compound; symmetry; theory; result
wurtzite zinc telluride; P63mc; PET-OMAD-S (machine-learned potential); "cell volume V 112.1 Å³; number of atoms in the cell 4"
rhombohedral Mn4C3O; R-3m; HSE06; cell volume V (hexagonal axes, 24 atoms) 227.4 Å³
orthorhombic AlIn3AsBi3; Pmm2; SevenNet-l3i5 (machine-learned potential); "cell volume V 285.5 Å³; number of atoms in the cell 8"
Mn2WO6; P6322; r²SCAN+rVV10; cell volume V (18 atoms) 198.4 Å³